First-principles data

- monoclinic AgBSe2 in C2/c: PBEsol0 unit cell volume (Z = 4) 340.7 Å³, volume per atom 21.29 Å³
- trigonal CrNbC in P3m1: DFT-PBEsol cell volume V (Z = 1) 35.02 Å³, volume per atom 11.67 Å³
- TaNbO5 in Cm: DFT-PBE conventional cell volume 199.1 Å³, number of formula units Z 2
- orthorhombic Ni3V2MgSb3 in Imm2: DFT-r2SCAN volume of the conventional unit cell (Z = 2) 311.9 Å³
- orthorhombic Zn4CuO5 in Imm2: DFT-PBE (remark: doubtful: the run may have ended in a false, metastable or unconverged electronic or spin state) unit cell volume 243.2 Å³, number of formula units Z 2, volume per atom 12.16 Å³
- hexagonal Hf5Sc in P-62m: TM unit cell volume 132.4 Å³, number of atoms in the cell 6
- CrF2 in P21/c: r²SCAN+U unit-cell volume 78.36 Å³, number of formula units Z 2
- TiReSe4 in P-6m2: PBE+D3(BJ) conventional cell volume 121.2 Å³, number of formula units Z 1, volume per atom 20.20 Å³